{"formula": "Ta5TiFe2", "sg": "P-4m2, tetragonal", "xc": "EAM (force field)", "unit cell volume [Å³]": 132.3, "number of atoms in the cell": 8}
{"formula": "Ti6Al2O", "sg": "Fm-3m", "xc": "DFT (PBEsol)", "unit-cell volume [Å³]": 528.3, "number of atoms in the cell": 36}
{"formula": "In2SbAsS6Se2", "sg": "P1", "xc": "HSE06 hybrid DFT", "volume of the unit cell [Å³]": 352.1, "number of formula units Z": 1}
{"formula": "CuGaBr4", "sg": "P-42c", "xc": "rev-vdW-DF2", "unit cell volume (Z = 2) [Å³]": 343.2, "volume per atom [Å³]": 28.60}
{"formula": "Ca2Zn3Ga", "sg": "Cm, monoclinic", "xc": "r2SCAN meta-GGA", "unit cell volume (12 atoms) [Å³]": 248.0, "volume per atom [Å³]": 20.67}
{"formula": "Ti3V", "sg": "Cmcm, orthorhombic", "xc": "r2SCAN meta-GGA", "unit cell volume (16 atoms) [Å³]": 259.8}
{"formula": "Rb2CaNiF6", "sg": "P4/mmm, tetragonal", "xc": "r²SCAN+U", "unit-cell volume (Z = 1) [Å³]": 156.1}
{"formula": "La3MoS6", "sg": "Pnnm", "xc": "r²SCAN+rVV10", "unit cell volume [Å³]": 911.6, "number of formula units Z": 4, "volume per atom [Å³]": 22.79}